r2SCAN+rVV10 gives monoclinic Ba6Sb2AsBr3 (space group C2/m) an As quadrupolar coupling magnitude of 25.0 MHz and a highest zero-field quadrupole resonance frequency of the As nuclei of 12.5 MHz.
r2SCAN+rVV10 predicts that KNaTlCl3 (space group P21/m) has a Na quadrupolar coupling magnitude of 2.19 MHz, a highest zero-field quadrupole resonance frequency of the Na nuclei of 1.21 MHz, an electric field gradient (EFG) Vzz at thallium nuclei of -10.5 ×10²¹ V/m² and a quadrupole asymmetry parameter for thallium of 0.25.